Computed values

Formula	Space group	Functional	Result
cubic TiNiZn2	F-43m	r2SCAN	E_above_hull 22 meV per atom; cohesive energy (E_coh) 3.38 eV/atom; electronic density of states at the Fermi level N(E_F) 0.42 per eV per atom; unrenormalised electronic heat capacity coefficient 3.96 mJ/(mol K²); density 7.51 g/cc
cubic MgTiIr2	Fm-3m	r2SCAN	lowest optical-branch frequency at the BZ center (negative for an imaginary mode) 171.1 cm^-1; mean linear expansion coefficient α at 300 K 7.005 ×10⁻⁶ K⁻¹; heat-capacity-weighted average of the mode Grüneisen parameters at 300 K 1.780; isobaric heat capacity at 300 K 90.92 J/(mol K); entropy at 298.15 K 111.40 J/(mol K)
hexagonal Ti2PtP2	P63/mmc	r2SCAN	E_above_hull 187 meV per atom; cohesive energy (E_coh) 5.36 eV/atom; electronic density of states at the Fermi level N(E_F) 0.37 per eV per atom; unrenormalised electronic heat capacity coefficient 4.30 mJ/(mol K²); density 7.44 g/cc; heat of formation with spin-orbit effects included -0.987 eV/atom
orthorhombic Ca4NiZn3	Pmm2	r2SCAN	E_above_hull 17 meV per atom; cohesive energy (E_coh) 2.38 eV/atom; electronic density of states at the Fermi level N(E_F) 0.67 per eV per atom; unrenormalised electronic heat capacity coefficient 12.64 mJ/(mol K²); density 3.45 g/cc